First-principles data

compound  space group  functional  result
MnPtSi  F-43m  r2SCAN meta-GGA  ratio of the two largest principal plasma energies (smaller/larger) 1; solar absorptance of a flat surface 45 %; light transmittance τ_v of a layer of thickness 10 nm under daylight illumination 49 %; Q_LSP (−ε′/ε″) at 633 nm 0.00; R at 633 nm 30 %; reflectance difference between polarizations at 633 nm 0 points
Dy3Ni6Ga2  Im-3m  r2SCAN+rVV10  ratio of the two largest principal plasma energies (smaller/larger) 1; solar absorptance of a flat surface 38 %; light transmittance τ_v of a layer of thickness 10 nm under daylight illumination 21 %; Q_LSP (−ε′/ε″) at 633 nm 0.54; R at 633 nm 71 %; reflectance difference between polarizations at 633 nm 0 points
Zr2TaC3  Immm  r2SCAN meta-GGA  ratio of the two largest principal plasma energies (smaller/larger) 0.98; solar absorptance of a flat surface 51 %; light transmittance τ_v of a layer of thickness 10 nm under daylight illumination 44 %; Q_LSP (−ε′/ε″) at 633 nm 0.00; R at 633 nm 28 %; reflectance difference between polarizations at 633 nm 1 points
NiCu3Ga4Al4  R-3m  r2SCAN meta-GGA  ratio of the two largest principal plasma energies (smaller/larger) 1; solar absorptance of a flat surface 27 %; light transmittance τ_v of a layer of thickness 10 nm under daylight illumination 35 %; Q_LSP (−ε′/ε″) at 633 nm 0.69; R at 633 nm 61 %; reflectance difference between polarizations at 633 nm 10 points
K2ZnSb  R3m  r2SCAN meta-GGA  ratio of the two largest principal plasma energies (smaller/larger) 1; solar absorptance of a flat surface 70 %; light transmittance τ_v of a layer of thickness 200 nm under daylight illumination 1 %; Q_LSP (−ε′/ε″) at 555 nm 0.00; R at 555 nm 35 %; reflectance difference between polarizations at 555 nm 14 points
TaVMn2  Fm-3m  r2SCAN meta-GGA  ratio of the two largest principal plasma energies (smaller/larger) 1; solar absorptance of a flat surface 39 %; light transmittance τ_v of a layer of thickness 10 nm under daylight illumination 10 %; Q_LSP (−ε′/ε″) at 633 nm 0.00; R at 633 nm 63 %; reflectance difference between polarizations at 633 nm 0 points
IrTe2  Pnma  r2SCAN meta-GGA  ratio of the two largest principal plasma energies (smaller/larger) 0.65; solar absorptance of a flat surface 51 %; Q_LSP (−ε′/ε″) at 1550 nm 0.00; R at 1550 nm 45 %; reflectance difference between polarizations at 1550 nm 22 points